DFT results

Co1 Cs2 O3 (Cmcm, no. 63) / DFT-HSE06 / total magnetic moment per atom 0.00 μB/atom
LaSbN2 (Cc) / DFT-r2SCAN / total magnetic moment per atom 0.00 μB/atom
Ca1 F5 Pd1 (C2/c, no. 15) / DFT-r2SCAN / total magnetic moment per atom 0.00 μB/atom
Bi1 Hf2 (I4/mmm, no. 139) / DFT-r2SCAN (remark: the magnetic order is undecided) / total magnetic moment per atom 0.13 μB/atom
Bi2 Fe1 La6 (P-62m, no. 189) / r²SCAN+rVV10 / total magnetic moment per atom 0.00 μB/atom
Pt6 Ti5 Zn1 (Immm, no. 71) / DFT-r2SCAN / total magnetic moment per atom 0.00 μB/atom
Ti5Ir4Pt (P4/mmm) / DFT-r2SCAN / total magnetic moment per atom 0.00 μB/atom
As4 Ca10 O3 (I4/mmm, no. 139) / r²SCAN+rVV10 / total magnetic moment per atom 0.00 μB/atom
Cr1 N1 O5 Ta2 (Cm, no. 8) / r²SCAN+U / total magnetic moment per atom 0.00 μB/atom
Al48 Ge11 O96 Ti1 (C2/m, no. 12) / DFT-r2SCAN / total magnetic moment per atom 0.00 μB/atom
B3 N8 P3 (P31c, no. 159) / DFT-HSE06 / total magnetic moment per atom 0.00 μB/atom
M'-LuTaO4 / DFT-r2SCAN / total magnetic moment per atom 0.00 μB/atom